DFT results

We ran r²SCAN+rVV10 on hexagonal YV6Sn6 in P6/mmm and found that its net magnetization is 0.00 μB per atom. When orthorhombic PtAgAu4 in Cmmm is calculated with r2SCAN, the bulk modulus K is 159 GPa. When monoclinic PbFe3(P2O7)2 in P21/c is calculated with r²SCAN+U, the electron effective mass mn* (density of states) is 9.3 m₀, the effective density of states at the conduction band edge at room temperature is 7.1e+20 cm^-3, the energy of the next same-spin conduction band above the lowest conduction band is 0.13 eV, the hole mass is 40 m₀, the valence band DOS mass is 15 m₀ and the valence-band effective DOS at room temperature is 1.4e+21 cm^-3. When rhombohedral Pd4Ag3 in R-3m is calculated with r²SCAN, with independent particles, the extinction coefficient k of the film at 365 nm is 2.51 and the film n at 365 nm is 1.65. When monoclinic La16GeSi23O72 in Cm is calculated with r2SCAN, the crystal density is 4.18 g cm⁻³, the signed distance to the hull of all other phases (positive above) is 44 meV per atom and the cohesive energy (E_coh) is 6.69 eV atom⁻¹. When α-ZnP2O6 in C2/c is calculated with r2SCAN, the ratio of bulk modulus to shear modulus is 1.90, the P-wave velocity VP is 6.37 km s⁻¹, the transverse wave speed cT is 3.54 km s⁻¹, the vm is 3.94 km s⁻¹, the Debye temp. is 522 K and the minimum lattice thermal conductivity κ_min is 1.5 W/(m·K). We ran r2SCAN on orthorhombic SrNp2F11 in Ibam and found that its net magnetization is 0.18 μB per atom. When tetragonal Ce2Sb in I4/mmm is calculated with r²SCAN+rVV10, the ħω_p is 2.39 eV, the r.m.s. Fermi speed is 2.35 ×10⁵ m/s, the product of resistivity and mean free path is 24.2 ×10⁻¹⁶ Ω m², the ħω_p,min is 1.19 eV, the max. plasma freq. is 2.80 eV and the electrical resistivity times electron mean free path (ρ·λ) for transport along the best axis is 18.3 ×10⁻¹⁶ Ω m². We ran r2SCAN on monoclinic V2Ni3Ir4 in C2/m and found that its electric field gradient (EFG) Vzz at vanadium nuclei is 1.71 ×10²¹ V/m², its asymmetry parameter η of the V EFG tensor is 0.87, its magnitude of the V quadrupole coupling constant is 2.16 MHz and its highest-frequency V NQR line is 0.425 MHz. We ran HSE06 on triclinic Ca3Be2(HPO4)2(PO4)2·4H2O in P-1 and found that its ε∞ is 2.46, its refractive index n is 1.57, its Δn is 0.028, its normal-incidence reflectance below the band gap is 0.049 and its optical polarizability is 29.8 Å³ per formula unit. As measured, it has a refractive index of 1.588 (parafransoletite, at 589 nm, greatest principal value). When tetragonal YCoPdGe2 in I-4m2 is calculated with r2SCAN, the electric field gradient (EFG) Vzz at palladium nuclei is 0.75 ×10²¹ V/m², the asymmetry parameter η of the Pd EFG tensor is 0.05, the magnitude of the Pd quadrupole coupling constant is 11.9 MHz, the highest-frequency Pd NQR line is 3.58 MHz, the electric field gradient (EFG) Vzz at germanium nuclei is 5.84 ×10²¹ V/m² and the asymmetry parameter η of the Ge EFG tensor is 0.06. We ran r2SCAN on hexagonal KAu2Cd3 in P6/mmm and found that its bulk modulus K is 47 GPa. We ran mTASK on trigonal MnNiSe2O8 in P-3m1 (remark: not the ground state) and found that its highest spin moment of any atom is 4.736 μ_B. We ran r2SCAN on tetragonal Mg2CdZn2S5 in I-4m2 and found that its mean Mg Bader volume is 6.3 Å³, its mean Cd Bader volume is 20.1 Å³, its mean Zn Bader volume is 13.5 Å³ and its mean S Bader volume is 31.8 Å³. When trigonal Mg2Ag9Al4 in P-3m1 is calculated with r2SCAN, the reflectivity at 450 nm is 65 %, the reflectivity at 550 nm is 63 %, the reflectivity at 633 nm is 60 % and the reflectivity at 650 nm is 60 %. When orthorhombic Pb4SnTe5 in Immm is calculated with PBEsol (remark: doubtful), the direction-averaged hole mass mh (harmonic mean) is 0.077 m₀.